With HSE, we obtain for CoNiAg6 (Cmmm) (remark: doubtful) a degree of spin polarisation around E$_F$ of -7.56 %.